Computed values

[HSE] Ge3SeTe2 (Pmmn), uniaxially strained by +1.2% along [100]: calculated minimum direct band gap = 0.731 eV
[r²SCAN] BaMgPt (Pnma): Ba 5d projected DOS at the Fermi level (states/eV per Ba atom) = 0.44, Pt 5d projected DOS at the Fermi level (states/eV per Pt atom) = 0.084
[r²SCAN] AlSn2Sr2 (Ibam): unsigned quadrupole coupling constant (QCC) of Al = 4.12 MHz, highest Al NQR frequency = 1.22 MHz, EFG tensor eigenvalue Vzz for Sn = -3.11 ×10²¹ V/m², (Vxx − Vyy)/Vzz at the Sn site = 0.86
[r²SCAN] As3CsMn4 (P4/mmm): minimum manganese–arsenic bond distance d_min = 2.52 angstrom, minimum cesium–arsenic bond distance d_min = 3.83 angstrom
[SG4] AlMgY4Zn2 (R-3m): volume = 23.4 Å³/atom
[r2SCAN+rVV10] Lu5Sb2Te2 (I4/mmm): formation enthalpy = -1.13 eV per atom
[r2SCAN+rVV10] Rb4VS4 (P42/nmc): DOS effective mass md* of the conduction band = 8.2 m_e, effective density of states in the conduction band at 300 K = 5.9e+20 cm⁻³, E(next same-spin CB) − E(lowest CB) = 0.00 eV, separation between the spin-up and spin-down conduction band minima = 0.74 eV, hole mass = 9.6 m_e, mh* (DOS) = 4.2 m_e
[r²SCAN] MnFeGa2 (I4/mmm), (112) surface: WF = 4.57 eV
[PBEsol+SOC] BaAu2 (P6/mmm): SC transition temperature (mu star = 0.10) = 0.00 K, SC transition temperature (mu star = 0.16) = 0.00 K
[HSE06+D3(BJ)] ClHOTh (R-3m), neutral vacant oxygen site (VO), supercell size: 32 atoms: calculated widest gap in the density of states around EF = 3.338 eV, calculated ε(lowest unoccupied) − ε(highest occupied) = 1.412 eV
[r²SCAN] bulk 2H-tungsten diselenide, diffusion of interstitial silver, charge state +1: Em in the (0 0 1) plane = 0.60 eV
[r2SCAN+rVV10] Ag4Bi3GeTe8 (R-3m): imaginary part of the dielectric constant due to interband transitions at 0.5 eV = 9.8, imaginary part of the dielectric constant due to interband transitions at 0.75 eV = 7.2, imaginary part of the dielectric constant due to interband transitions at 1 eV = 2.6, imaginary part of the dielectric constant due to interband transitions at 1.25 eV = 4.3, imaginary part of the dielectric constant due to interband transitions at 1.5 eV = 17, imaginary part of the dielectric constant due to interband transitions at 2 eV = 63
[r2SCAN+U] RbK2CrF8 (P2/m): calculated bandgap energy = 1.25 eV
[r²SCAN] Ge2PtY2 (P4/mbm): absorption cross section per particle volume (C_abs/V) for a small sphere immersed in water, 400 to 700 nm = 13 μm²/μm³, absorption cross section per particle volume (C_abs/V) for a small sphere immersed in water, 700 to 1350 nm = 4.7 μm²/μm³
[r²SCAN] GaSi5Sr4Zn2 (P-6m2): imaginary part of the dielectric constant due to interband transitions at 3 eV = 17, imaginary part of the dielectric constant due to interband transitions at 5 eV = 6.7
[rev-vdW-DF2] AlGaSb2 (Pmn21): reciprocal of the direction-averaged inverse hole effective mass = 0.108 m_e
[r2SCAN+U] WO2 (P42/mnm): log-log slope of magnetic moment versus volume = 0.00, hydrostatic bulk modulus = 255 GPa
[r2SCAN+rVV10] NbSeTa (P4/nmm): Drude plasma frequency = 3.06 eV, RMS Fermi velocity = 3.44 ×10⁵ m/s, resistivity–mean free path product (ρλ) = 20.5 ×10⁻¹⁶ Ω m², lowest free-carrier plasma energy = 2.37 eV, max. plasma freq. = 3.35 eV, ρλ product along the best axis = 17.7 ×10⁻¹⁶ Ω m²
[r²SCAN] CaGa3Ge (Cm): Ga 4s orbital occupancy per atom = 1.1, Ga 4s-band center vs. EF (occupied states) = -6.76 eV, Ga 4p orbital occupancy per atom = 2.2, Ga 4p-band center vs. EF (occupied states) = -3.97 eV, Ge 4s orbital occupancy per atom = 1.4, Ge 4s-band center vs. EF (occupied states) = -8.75 eV
[r2SCAN+SOC] BaSiO3 (C2/c): valence-band spin-splitting energy = 0.00 meV, VB spin-splitting coefficient α = 0.00 eV Å, spin splitting ΔCB = 0.00 meV, linear spin-splitting coefficient of the conduction band = 0.00 eV Å
[r²SCAN] La3Ga4Ge2 (C2/m): stiffness matrix element C46 = -3.8 GPa
[r²SCAN] MgNi4Si6 (I-42m): reflectance at 450 nm = 50 %, reflectance at 550 nm = 44 %, reflectance at 633 nm = 45 %, reflectance at 650 nm = 45 %
[r²SCAN] Cs3B3O4(OH)4·2H2O (Cmc21): Cs 5p orbital occupancy per atom = 5.9, normalized first moment of the occupied Cs 5p projected density of states about the VBM = -6.59 eV, H 1s orbital occupancy per atom = 0.4, normalized first moment of the occupied H 1s projected density of states about the VBM = -6.70 eV, B 2p orbital occupancy per atom = 1.1, normalized first moment of the occupied B 2p projected density of states about the VBM = -5.03 eV
[r²SCAN] Hf4La3N3 (P-3): volume = 21.7 Å³/atom